First-principles data

formula; space group; case; method; result
InSe3; P1; electrons; HSE06+SOC; "maximum PF/τ at 600 K 16 ×10¹⁰ W/(m K² s); maximum PF/τ at 900 K 26 ×10¹⁰ W/(m K² s)"
AuGa4Se7; Pmn21; -; r2SCAN+rVV10; DOS-weighted average of E − EF over occupied Se 4p states -2.67 eV